Calculated properties

r²SCAN+U run on Ca4V3O7 in R-3 finished: total magnetic moment per atom = 0.0 μ_B/atom
r2SCAN meta-GGA run on Am(CO3)F in P-62m finished: total magnetic moment per atom = 0.3 μ_B/atom
r²SCAN+U run on GaV2O4 in I41md finished: total magnetic moment per atom = 0.0 μ_B/atom
r2SCAN meta-GGA run on CdBe2S3 in Cmc21 finished: total magnetic moment per atom = 0.0 μ_B/atom